Computed values

DFT (r2SCAN) run on HfTa4B6 (Cmmm) finished: principal component of the electric field gradient at the hafnium site = 6.81 ×10²¹ V/m², asymmetry parameter of the electric field gradient at Hf = 0.04, Hf NQCC (absolute value) = 555 MHz, highest NQR transition frequency for Hf = 119 MHz
DFT (r2SCAN) run on AcCdIO6 (P312, #149) finished: principal component of the electric field gradient at the cadmium site = 8.14 ×10²¹ V/m², asymmetry parameter of the electric field gradient at Cd = 0.00, principal component of the electric field gradient at the actinium site = -15.1 ×10²¹ V/m², asymmetry parameter of the electric field gradient at Ac = 0.00, principal component of the electric field gradient at the iodine site = 0.55 ×10²¹ V/m², asymmetry parameter of the electric field gradient at I = 0.00
DFT (r2SCAN) run on V3Co2Pt3 (Pmmm, #47) finished: principal component of the electric field gradient at the cobalt site = 2.44 ×10²¹ V/m², Co NQCC (absolute value) = 24.7 MHz, highest NQR transition frequency for Co = 5.30 MHz
r2SCAN+U+rVV10 run on TlCu2RuCl8 (P-1, #2) finished: principal component of the electric field gradient at the ruthenium site = 12.3 ×10²¹ V/m², asymmetry parameter of the electric field gradient at Ru = 0.18, Ru NQCC (absolute value) = 137 MHz, highest NQR transition frequency for Ru = 40.9 MHz
DFT (r2SCAN) run on EuGeSbO6 (P312, #149) finished: principal component of the electric field gradient at the germanium site = 1.23 ×10²¹ V/m², asymmetry parameter of the electric field gradient at Ge = 0.12, Ge NQCC (absolute value) = 5.81 MHz, highest NQR transition frequency for Ge = 0.967 MHz, principal component of the electric field gradient at the antimony site = 4.41 ×10²¹ V/m², asymmetry parameter of the electric field gradient at Sb = 0.02
DFT (r2SCAN) run on MgCu4Zn8 (I4/mmm, #139) finished: principal component of the electric field gradient at the magnesium site = 0.01 ×10²¹ V/m², principal component of the electric field gradient at the copper site = -3.29 ×10²¹ V/m², asymmetry parameter of the electric field gradient at Cu = 0.36, Cu NQCC (absolute value) = 17.5 MHz, highest NQR transition frequency for Cu = 8.92 MHz
DFT (r2SCAN) run on Zr2Pt9Bi (P4/mmm, #123) finished: principal component of the electric field gradient at the zirconium site = -0.53 ×10²¹ V/m², asymmetry parameter of the electric field gradient at Zr = 0.00, Zr NQCC (absolute value) = 2.28 MHz, highest NQR transition frequency for Zr = 0.683 MHz, principal component of the electric field gradient at the bismuth site = 18.6 ×10²¹ V/m², asymmetry parameter of the electric field gradient at Bi = 0.00
DFT (r2SCAN) run on Na2AgYF6 (P21/c) finished: principal component of the electric field gradient at the yttrium site = -5.34 ×10²¹ V/m², asymmetry parameter of the electric field gradient at Y = 0.93
DFT (r2SCAN) run on ScZnAl2 (P4/mmm, #123) finished: principal component of the electric field gradient at the scandium site = 0.14 ×10²¹ V/m², asymmetry parameter of the electric field gradient at Sc = 0.00, Sc NQCC (absolute value) = 0.733 MHz, highest NQR transition frequency for Sc = 0.157 MHz, principal component of the electric field gradient at the zinc site = 2.37 ×10²¹ V/m², asymmetry parameter of the electric field gradient at Zn = 0.00
r2SCAN+U run on Ca2Mo3O8 (P6_3mc, #186) finished: principal component of the electric field gradient at the molybdenum site = -7.63 ×10²¹ V/m², asymmetry parameter of the electric field gradient at Mo = 0.92, Mo NQCC (absolute value) = 4.06 MHz, highest NQR transition frequency for Mo = 1.09 MHz
DFT (r2SCAN) run on Ag3Mg2F7 (I4/mmm) finished: principal component of the electric field gradient at the magnesium site = 0.134 ×10²¹ V/m², asymmetry parameter of the electric field gradient at Mg = 0.00, Mg NQCC (absolute value) = 0.644 MHz, highest NQR transition frequency for Mg = 0.193 MHz
r2SCAN+rVV10 run on HgV4Te8 (F-43m, #216) finished: principal component of the electric field gradient at the mercury site = 0.00 ×10²¹ V/m², principal component of the electric field gradient at the vanadium site = 0.36 ×10²¹ V/m², asymmetry parameter of the electric field gradient at V = 0.00, V NQCC (absolute value) = 0.450 MHz, highest NQR transition frequency for V = 0.096 MHz
DFT (r2SCAN) run on YPdAs (P6_3/mmc, #194) finished: principal component of the electric field gradient at the yttrium site = 0.31 ×10²¹ V/m², asymmetry parameter of the electric field gradient at Y = 0.00, principal component of the electric field gradient at the arsenic site = -5.99 ×10²¹ V/m², asymmetry parameter of the electric field gradient at As = 0.00, As NQCC (absolute value) = 45.0 MHz, highest NQR transition frequency for As = 22.5 MHz
DFT (r2SCAN) run on ScGa2AlS6 (C2/c) finished: principal component of the electric field gradient at the scandium site = 0.75 ×10²¹ V/m², asymmetry parameter of the electric field gradient at Sc = 0.90, Sc NQCC (absolute value) = 3.98 MHz, highest NQR transition frequency for Sc = 0.778 MHz, principal component of the electric field gradient at the gallium site = 2.99 ×10²¹ V/m², asymmetry parameter of the electric field gradient at Ga = 0.88
r2SCAN+rVV10 run on C7H9Cl4Hg2NO (P-1, #2) finished: principal component of the electric field gradient at the nitrogen site = -3.04 ×10²¹ V/m², N NQCC (absolute value) = 1.50 MHz, highest NQR transition frequency for N = 1.23 MHz, principal component of the electric field gradient at the oxygen site = -16.0 ×10²¹ V/m², asymmetry parameter of the electric field gradient at O = 0.96
r2SCAN+rVV10 run on Tl5AsSe4Br2 (Amm2, #38) finished: principal component of the electric field gradient at the arsenic site = 2.13 ×10²¹ V/m², asymmetry parameter of the electric field gradient at As = 0.71, As NQCC (absolute value) = 16.0 MHz, highest NQR transition frequency for As = 8.64 MHz, principal component of the electric field gradient at the bromine site = -7.36 ×10²¹ V/m², asymmetry parameter of the electric field gradient at Br = 0.11
r2SCAN+rVV10 run on CsEuS2 (P63/mmc) finished: principal component of the electric field gradient at the cesium site = -15.9 ×10²¹ V/m², asymmetry parameter of the electric field gradient at Cs = 0.00, Cs NQCC (absolute value) = 1.32 MHz, highest NQR transition frequency for Cs = 0.282 MHz, principal component of the electric field gradient at the sulfur site = 1.55 ×10²¹ V/m², asymmetry parameter of the electric field gradient at S = 0.00
r2SCAN+rVV10 run on C11H9NO2 (P-1, #2) finished: principal component of the electric field gradient at the nitrogen site = -9.08 ×10²¹ V/m², asymmetry parameter of the electric field gradient at N = 0.28, N NQCC (absolute value) = 4.49 MHz, highest NQR transition frequency for N = 3.68 MHz
r2SCAN+rVV10 run on C6H4LiNO3 (C2/c, #15) finished: principal component of the electric field gradient at the lithium site = -0.078 ×10²¹ V/m², asymmetry parameter of the electric field gradient at Li = 0.37, Li NQCC (absolute value) = 0.075 MHz, highest NQR transition frequency for Li = 0.039 MHz, principal component of the electric field gradient at the nitrogen site = 3.43 ×10²¹ V/m², asymmetry parameter of the electric field gradient at N = 0.14
DFT (r2SCAN) run on NiAu6Zn (P4/mmm, #123) finished: principal component of the electric field gradient at the zinc site = -0.24 ×10²¹ V/m², asymmetry parameter of the electric field gradient at Zn = 0.00, Zn NQCC (absolute value) = 0.693 MHz, highest NQR transition frequency for Zn = 0.208 MHz
r2SCAN+rVV10 run on Ca4Bi2O (I4/mmm) finished: principal component of the electric field gradient at the bismuth site = -5.62 ×10²¹ V/m², asymmetry parameter of the electric field gradient at Bi = 0.00, Bi NQCC (absolute value) = 57.4 MHz, highest NQR transition frequency for Bi = 9.57 MHz, principal component of the electric field gradient at the oxygen site = 2.96 ×10²¹ V/m², asymmetry parameter of the electric field gradient at O = 0.00
DFT (r2SCAN) run on Sc6Pt2C (P2_1/c, #14) finished: principal component of the electric field gradient at the carbon site = 0.23 ×10²¹ V/m², asymmetry parameter of the electric field gradient at C = 0.88
DFT (r2SCAN) run on Ca2LaGeS4Cl3 (Cmc2_1, #36) finished: principal component of the electric field gradient at the calcium site = -1.34 ×10²¹ V/m², asymmetry parameter of the electric field gradient at Ca = 0.58, Ca NQCC (absolute value) = 1.32 MHz, highest NQR transition frequency for Ca = 0.273 MHz, principal component of the electric field gradient at the lanthanum site = -7.48 ×10²¹ V/m², asymmetry parameter of the electric field gradient at La = 0.13
DFT (r2SCAN) run on Zr2MnZn (P4/mmm, #123) finished: principal component of the electric field gradient at the zirconium site = 2.67 ×10²¹ V/m², asymmetry parameter of the electric field gradient at Zr = 0.84, Zr NQCC (absolute value) = 11.4 MHz, highest NQR transition frequency for Zr = 3.08 MHz, principal component of the electric field gradient at the manganese site = 1.82 ×10²¹ V/m², asymmetry parameter of the electric field gradient at Mn = 0.00